Calculated properties

HSE06 gives Cu2NiF9 (space group C2) a computed min. direct gap of 3.25 eV.